Compound, Symmetry, Functional, Remark, Total magnetic moment [μB/formula unit]
YbAgGe, #189, DFT (r2SCAN), the magnetic order is undecided, 0.42
CoPt3Ni3, #8, DFT (PBEsol), another spin order may be lower, 4.65
Sb2O3, #217, DFT (PBE), -, 0.00
Mn2BiCl, #99, rev-vdW-DF2, -, 0.00
Cu5Ni2O7, #2, DFT (r2SCAN), -, 0.00
Gd6ZnAl, #123, DFT (PBE), -, 0.00
Li5MgGaAl, #160, DFT (r2SCAN), -, 0.00
MnRhPuO6, #15, r2SCAN+U, -, 6.00
ZrPd6Bi, #123, DFT (r2SCAN), -, 0.00
Zr4Ir2Co, R-3m, DFT (r2SCAN), another spin order may be lower, 1.25
Ir2Co2PbGeO12, #157, hybrid DFT (HSE06), another spin order may be lower, 2.00
YInSe2, #166, DFT (r2SCAN), -, 0.00
BaMoO3, #201, DFT (r2SCAN), -, 0.76
Na2AlFeO4, #10, DFT (r2SCAN), -, 0.00
RbReO2Cl4, #1, r2SCAN+rVV10, -, 0.00
CrGa2O4, P-3m1, hybrid DFT (HSE06), another spin order may be lower, 3.58
PtNiO2, R-3m, DFT (PBEsol), not the ground state, 1.02
Tb5Ru2Te2, #64, DFT (r2SCAN), 4f moments left out, 0.00
CoAlSi, #11, DFT (r2SCAN), -, 0.00
Sc3FeO, #221, r2SCAN+rVV10, another spin order may be lower, 1.17
SrGe4O9, P321, DFT (r2SCAN), -, 0.00
Al5Si3, #74, DFT (r2SCAN), -, 0.00
Nb2VS4, #12, DFT (r2SCAN), -, 0.00
Mo2SiTeSe5, P2, r2SCAN+rVV10, -, 0.00